Task: estimate the r²SCAN result for Na2ReF6 [P42/mnm].
Answer: saturation magnetization 0.28 T

Q: What does r²SCAN give for orthorhombic Pd2GeSi [Pmn21]?
A: The shortest Pd–Si distance is 2.43 Å and the shortest Pd–Ge distance is 2.51 Å.

Task: estimate the HSE06 result for the S_O–Ag_Zn center in wurtzite ZnO (remark: Ag_Zn–S_O(+5) can rearrange into a lower defect; Ag_Zn–S_O(+5) has rearranged away from the named sites; the host may rearrange around Ag_Zn–S_O(+5); Ag_Zn–S_O(+5) may not be converged).
Answer: total magnetic moment in charge state +5 0 μ_B

Q: What does r²SCAN+rVV10 give for antimony-121 Mössbauer spectra of rhombohedral La2SbTe [R-3m]?
A: The Sb Mössbauer isomer shift with respect to InSb is 1.21 mm/s, the antimony nuclear quadrupole coupling e²Qq is -0.66 mm/s, the principal component of the electric field gradient at the antimony site is 1.51 ×10²¹ V/m² and the asymmetry parameter of the electric field gradient at Sb is 0.00.

Task: estimate the r²SCAN+U result for NaVCl3 [C2/c].
Answer: principal component of the electric field gradient at the vanadium site 1.45 ×10²¹ V/m², asymmetry parameter of the electric field gradient at V 0.81, V quadrupolar coupling magnitude 1.82 MHz and highest V NQR frequency 0.363 MHz

Task: estimate the r²SCAN+U result for CuMg30NiO32 [P4/mmm].
Answer: formation enthalpy -2.9 eV atom⁻¹

Task: estimate the r²SCAN+SOC result for monoclinic SnPtSc2 [P21/m] (remark: doubtful: it includes the strain energy of another functional's geometry).
Answer: formation enthalpy -1.1 eV atom⁻¹

Task: estimate the r²SCAN+rVV10 result for a (021) slab of orthorhombic AlYC [Cmcm] (outermost layer Y, subsurface AlC).
Answer: work function 3.0 eV